MnFeO3 (Ibca) by r2SCAN+U (remark: the magnetic order is undecided) => maximum magnetic moment on an individual atom 3.98 μ_B, magnetization 0.00 T, energy of the lowest non-ferromagnetic order relative to the ferromagnetic state -71 meV per magnetic atom
Sr4ZrN4 (P-1) by r2SCAN meta-GGA => elastic constant C45 6.4 GPa, elastic constant C46 -3.6 GPa, elastic constant C56 0.3 GPa
pyrochlore Lu2Ti2O7 by r2SCAN meta-GGA (remark: has imaginary modes) => softest phonon mode frequency (negative if unstable) -18 cm⁻¹, upper limit of the phonon spectrum 831 cm⁻¹
P-4m2 CdZnTe2(112) [zincblende (110)] on Ia-3 Y2O3(110) by r2SCAN+rVV10 => work of separation (WoS) 0.559 J/m2, closest atomic contact across the interface 1.97 Å, interfacial dipole 1.75 eV
Tl2WO6 (P321) by HSE06 hybrid DFT => theoretical energy gap 2.42 eV
Cu2FeGeS4 (I-42m) by r2SCAN meta-GGA => distance to the convex hull 0.0 meV per atom, cohesive energy E_c 3.99 eV atom⁻¹, density ρ 4.33 g/cm³ [lab value: density 4.25 g/cm³ (tetragonal, experimental density)]
Mg5CrS6 (C2/m), (10-1)-oriented surface, S termination above Mg5CrS4 by r2SCAN meta-GGA => surface relaxation Δz of the outer S atoms (relative to the slab center, outward positive) 0.06 Å
RhPt7Cu4 (P-3m1) by r2SCAN meta-GGA => Drude plasma frequency 6.58 eV, square root of the mean-square Fermi velocity 5.03 ×10⁵ m/s, ρ_0λ product 6.82 ×10⁻¹⁶ Ω m², lowest Drude plasma frequency 4.32 eV, largest principal plasma frequency 7.46 eV, best-axis ρλ 5.36 ×10⁻¹⁶ Ω m²
c-BAs, Ge_As by r2SCAN with HSE06 band edges => trap level E_t − E_v (0/1-) 0.07 eV, trap depth E_c − E_t (0/1-) 1.76 eV
Lu5Sn3 (P6_3/mcm) by vdW-DF2 => ΔH_f -0.46 eV atom⁻¹
KZrF5 (P-1) by r2SCAN meta-GGA => distance to the convex hull 0.0 meV per atom, cohesive energy E_c 5.41 eV atom⁻¹, density ρ 3.91 g/cm³
CaRhGeN (P4/nmm) by HSE06 hybrid DFT => ΔH_f -0.79 eV atom⁻¹
Ti2CSn (Ama2) by HSE06 hybrid DFT => theoretical energy gap 0.00 eV
Ca2CrTaO6 (P21/m) by r2SCAN+U => Cr-site V_zz -3.00 ×10²¹ V/m², η of the EFG at Cr 0.09, Cr NQCC (absolute value) 10.9 MHz, highest NQR transition frequency for Cr 5.45 MHz, Ta-site V_zz 15.7 ×10²¹ V/m², η of the EFG at Ta 0.14
Tl3CuCd2F9 (C2/m) by r2SCAN+U => Cu–F nearest-neighbor distance 1.90 Å, Cd–F nearest-neighbor distance 2.20 Å, Tl–F nearest-neighbor distance 2.91 Å
Tl12Sb (Im-3) by r2SCAN meta-GGA => volume per atom 31.0 Å³ per atom
AgCoF6 (P-1) by HSE06 hybrid DFT => theoretical energy gap 2.24 eV
BeZn2Se2Te (P3m1), under biaxial strain of +1.5% in the (10-10) plane by DFT (PBEsol) => m_h* (harmonic average over directions) 0.285 m₀, energy difference ΔE with respect to the unstrained lattice 3.540 meV per atom, ⟨σ_∥⟩ (tension positive) 1.746 GPa
Rb2AgCdCl5 (Cmc2_1) by r2SCAN+rVV10 => m_h* (∥ a) 2.6 m₀, effective hole mass along the crystallographic c axis 2.8 m₀
HfZr3Bi2Sb2 (P3m1) by r2SCAN+rVV10 => volume per atom 25.3 Å³ per atom
RbPdScCl6 (P312) by r2SCAN+rVV10 shifted to the HSE06 gap => refractive index for 589 nm light polarised normal to the c axis 1.85, refractive index n_c at 589 nm 1.79
α-Ca3Al2N4 by r2SCAN meta-GGA => electron polaron coupling constant α 1.26, stabilisation energy of the electron polaron 82 meV, effective mass of the electron polaron 0.52 m₀, mean polar LO phonon energy 64 meV
Pt5AlP (P4/mmm), (100)-oriented surface, half a plane of Pt2Al termination above Pt3P by r2SCAN meta-GGA => electron work function 4.98 eV
Ni3Si (I4/mmm) by r2SCAN meta-GGA => CIELAB lightness 84, a* (CIELAB colour) -1, CIELAB yellow-blue coordinate b* 4, chroma C* 4